## F-43m AlSb(110) on Ama2 Sr2SnS4(100)
r2SCAN+rVV10 results
work of separation W_sep: 0.73 J m⁻²
shortest distance across the interface: 2.37 angstrom
interface dipole barrier: 1.37 eV

## Mg6InGa3 (space group P21/m)
r2SCAN results
ħω_p: 5.92 eV
rms band velocity at the Fermi level: 8.72 ×10⁵ m/s
ρ_0λ product: 13.0 ×10⁻¹⁶ Ω m²
lowest plasma frequency ω_p: 5.42 eV
largest intraband plasma frequency: 6.31 eV
ρλ product along the best axis: 11.8 ×10⁻¹⁶ Ω m²

## CuAuSe4 (space group P21/m)
HSE06 with spin–orbit coupling results
thermopower S (undoped, T = 600 K): -127 μV K⁻¹
thermopower S (undoped, T = 900 K): -93 μV K⁻¹

## ZrTe3 (001)/Gd2Ti2O7 (110) interface
r2SCAN+rVV10 results
shortest distance across the interface: 2.09 angstrom
interface dipole barrier: 1.47 eV

## trigonal SrRu2O6 (space group P-31m)
r2SCAN results
shortest Ru–O distance: 1.94 angstrom
shortest Sr–O distance: 2.53 angstrom

## trigonal BaMg2P2 (space group P-3m1), hole-type charge carriers
HSE06 with spin–orbit coupling results
peak thermoelectric power factor per relaxation time at 300 K: 15 ×10¹⁰ W/(m K² s)
peak thermoelectric power factor per relaxation time at 600 K: 46 ×10¹⁰ W/(m K² s)
peak thermoelectric power factor per relaxation time at 900 K: 83 ×10¹⁰ W/(m K² s)

## tetragonal NbCoNiB2 (space group I-4m2)
r2SCAN results
reflectance at a wavelength of 450 nm: 49 %
reflectance at a wavelength of 550 nm: 56 %
reflectance at a wavelength of 633 nm: 61 %
reflectance at a wavelength of 650 nm: 61 %

## orthorhombic Ca2SnS4 (space group Pnma)
r2SCAN and r2SCAN+rVV10 results
total (electronic + ionic) dielectric constant: 8